DFT results

[HSE] IrSiS (P2₁, #4): theoretical minimum direct band gap = 1.88 eV, theoretical electronic band gap E_g with SOC included = 1.54 eV, theoretical smallest direct gap including spin–orbit coupling (SOC) = 1.73 eV
[GGA-PBEsol] AlCsTe₂ (Immm, #71), at 2 GPa: cell volume per atom = 35.0 A^3/atom